Calculated properties

| crystal | symmetry | method | remark | result |
|---|---|---|---|---|
| cubic CaMnH3 | Pm-3m | r2SCAN meta-GGA | - | unit cell volume 49.10 Å³; number of formula units Z 1; volume per atom 9.820 Å³ |
| monoclinic In2SnGeS4 | P2/m | HSE06 hybrid DFT | - | unit cell volume (8 atoms) 177.7 Å³ |
| cubic Sr2FeCuO6 | Fm-3m | GGA-PBEsol | - | unit cell volume 441.2 Å³; number of formula units Z 4; volume per atom 11.03 Å³ |
| monoclinic SrAuSe2 | C2/m | r2SCAN meta-GGA | doubtful: the cells may differ in a second way, such as a distortion that only some of them made, so their differences needn't come from the stated change | unit cell volume 219.0 Å³; number of formula units Z 2 |
| K2LiCoF6 | Fm-3m | r2SCAN+U | - | unit cell volume (Z = 4) 501.6 Å³; volume per atom 12.54 Å³ |
| tetragonal Cs3IrCl7 | P4/mbm | r2SCAN+rVV10 | - | unit cell volume (Z = 2) 687.5 Å³ |
| Pd3InSn2 | P4mm | rev-vdW-DF2 | - | unit cell volume (6 atoms) 113.7 Å³; volume per atom 18.95 Å³ |
| cubic perovskite SrNbO3 | Pm-3m | MACE-MPA-0 (machine-learned potential) | - | unit cell volume 67.86 Å³; number of atoms in the cell 5 |
| AlB2-type molybdenum diboride | - | r2SCAN meta-GGA | - | unit cell volume (Z = 1) 26.27 Å³ |
| CaZnOS | P63mc | PET-MAD-S 1.6 (machine-learned potential) | - | unit cell volume 138.0 Å³; number of atoms in the cell 8 |
| orthorhombic TaMo3Ni2 | Fmm2 | EAM (force field) | - | unit cell volume 344.8 Å³; number of formula units Z 4 |
| cubic Zr3Cd | Pm-3m | HSE06 hybrid DFT | - | unit cell volume (4 atoms) 88.35 Å³; volume per atom 22.09 Å³ |
| tetragonal BaSrO2 | P4/mmm | r2SCAN meta-GGA | - | unit cell volume 77.51 Å³; number of formula units Z 1; volume per atom 19.38 Å³ |
| tetragonal ZrMnGe2 | P4/nmm | r2SCAN meta-GGA | - | unit cell volume (Z = 2) 137.8 Å³ |
| NaCl-type tin(II) sulfide | - | WC | - | unit cell volume 190.1 Å³; number of atoms in the cell 8 |
| B2 CoFe | - | r2SCAN meta-GGA | - | unit cell volume 22.87 Å³; number of formula units Z 1 |
| HfZrWN3 | Imm2 | GGA-PBE | - | unit cell volume 136.4 Å³; number of atoms in the cell 12; volume per atom 11.36 Å³ |
| orthorhombic Ba3Pt4As4 | Immm | r2SCAN meta-GGA | - | unit cell volume (22 atoms) 526.2 Å³ |
| trigonal AlB2N2Sb | P3m1 | GGA-PBEsol | - | unit cell volume 67.51 Å³; number of atoms in the cell 6 |
| orthorhombic NiS (nickel monosulfide) | Cmc2_1 | DFT-LDA | - | unit cell volume 119.9 Å³; number of atoms in the cell 8 |
| SrRhGa3 | I4mm | GGA-PBEsol | - | unit cell volume 197.9 Å³; number of atoms in the cell 10; volume per atom 19.79 Å³ |
| orthorhombic Zr3Ti | Cmcm | r2SCAN meta-GGA | - | unit cell volume (16 atoms) 352.3 Å³ |
| BaAlGeH | P3m1 | r2SCAN meta-GGA | - | unit cell volume (Z = 1) 86.08 Å³ |
| trigonal Ti2TaCN2 | P-3m1 | r2SCAN meta-GGA | - | unit cell volume 60.66 Å³; number of formula units Z 1 |
| Nb10SeO3 | Amm2 | HSE06+D3(BJ) | - | unit cell volume 429.4 Å³; number of atoms in the cell 28; volume per atom 15.33 Å³ |
| monoclinic MgBiS2Br | C2/m | r2SCAN meta-GGA | - | unit cell volume 481.6 Å³; number of formula units Z 4; volume per atom 24.08 Å³ |
| orthorhombic MnPt3O8 | Pmc2_1 | HSE06 hybrid DFT | - | unit cell volume (Z = 2) 263.3 Å³ |
| GdOCl | P4/nmm | GAM | - | unit cell volume 110.8 Å³; number of atoms in the cell 6 |
| orthorhombic Li2La2Cr3O10 | Immm | PBE+U | - | unit cell volume 381.5 Å³; number of atoms in the cell 34; volume per atom 11.22 Å³ |
| tetragonal Ba2SrAu | P4/mmm | GGA-PBEsol | - | unit cell volume 168.6 Å³; number of formula units Z 1 |
| Y4MnGa12 | Im-3m | r2SCAN meta-GGA | - | unit cell volume 630.7 Å³; number of formula units Z 2; volume per atom 18.55 Å³ |
| Ba3Fe3N5 | P-1 | r2SCAN meta-GGA | - | unit cell volume (22 atoms) 372.0 Å³ |